Hg3USe2F6 [C2/m]; r2SCAN+rVV10 shifted to the HSE06 gap; refractive index in the long-wavelength limit 2.51; high-frequency dielectric constant 6.30; real part of the complex refractive index at 589 nm 2.38; Δn (long-wavelength limit) 0.399; Δn at 589 nm 0.569; direct absorption onset at α = 1 μm⁻¹ 0.96 eV
NpNa$_{2}$KO$_{4}$ [Fmmm]; r2SCAN shifted to the HSE06 gap; refractive index in the long-wavelength limit 1.83; high-frequency dielectric constant 3.37; real part of the complex refractive index at 589 nm 1.88; Δn (long-wavelength limit) 0.124; Δn at 589 nm 0.146; Abbe number (ν$_{d}$) 23